Q: What does r²SCAN's bands fitted to HSE06's (with spin-orbit coupling) give for Cs₂Li₂TiO₄ (P1̄, triclinic)?
A: The E_g used (HSE06+SOC, < 0 for band overlap) is 5.70 eV.

Task: estimate the r²SCAN's bands fitted to HSE06's (with spin-orbit coupling) result for CrSi2 (I4/mmm).
Answer: E_g used (HSE06+SOC, < 0 for band overlap) -0.05 eV